DFT results

r²SCAN+rVV10 gives KPu2Cl7 (Cmmm) a hole mass (along b) of 22 m_e. r2SCAN meta-GGA gives ScNbSb (I4/mmm) a nearest neighbours (Nb–Nb) of 2.89 Å and a nearest neighbours (Sc–Sb) of 2.92 Å.